Computed values

- indium selenide bromide (InSeBr) [C2/m]: hybrid DFT (HSE06) calculated lowest direct bandgap 2.26 eV, calculated band-gap energy (incl. SOC) 2.24 eV
- NaSiSe2 [P2/c]: hybrid DFT (HSE06) calculated lowest direct bandgap 2.68 eV, calculated band-gap energy (incl. SOC) 2.65 eV
- ZrCu2Sr2Se5 [C2/m]: hybrid DFT (HSE06) calculated lowest direct bandgap 0.98 eV, calculated band-gap energy (incl. SOC) 0.66 eV, mass per unit volume 5.53 g/cm³, ΔE vs. competing phases 10 meV atom⁻¹
- C6S4I4 [P-1]: hybrid DFT (HSE06) calculated lowest direct bandgap 2.01 eV, calculated band-gap energy (incl. SOC) 1.88 eV, calculated lowest direct energy gap with spin–orbit effects 2.02 eV
- AuTl2KO2 [Pnnm]: hybrid DFT (HSE06) calculated lowest direct bandgap 1.33 eV, calculated band-gap energy (incl. SOC) 0.83 eV, calculated lowest direct energy gap with spin–orbit effects 1.22 eV
- SeO2 [P42/mbc]: DFT (PBEsol) calculated lowest direct bandgap 3.77 eV
- NaMgF3 [Pm-3m]: hybrid DFT (HSE06) calculated lowest direct bandgap 8.80 eV
- GaAl2P3 [Amm2]: hybrid DFT (HSE06) calculated lowest direct bandgap 2.36 eV
- AlIn2CuO5 [P-6m2]: hybrid DFT (HSE06) calculated lowest direct bandgap 3.02 eV, calculated band-gap energy (incl. SOC) 1.96 eV
- Gd3(BO3)S3 [P-1]: hybrid DFT (HSE06) calculated lowest direct bandgap 2.43 eV
- spinel cadmium cobaltite: hybrid DFT (HSE06) calculated lowest direct bandgap 3.87 eV
- 2H-barium nickelate: DFT (r2SCAN) calculated lowest direct bandgap 1.73 eV